Computed values

TaHS2 (P3m1) by DFT (PBE) -> total magnetic moment per formula unit 0.00 μB
Ag<sub>32</sub>O<sub>16</sub>N<sub>15</sub>S<sub>8</sub>Cl (P1) by r2SCANh -> total spin moment 0.00 μB/formula unit
TiSiSe (P4/nmm) by r2SCAN meta-GGA -> net magnetisation per formula unit 0.00 μ_B
Cs<sub>2</sub>SnO<sub>2</sub>F<sub>2</sub> (I4/mmm) by r2SCAN meta-GGA -> net magnetisation per formula unit 0.00 μ_B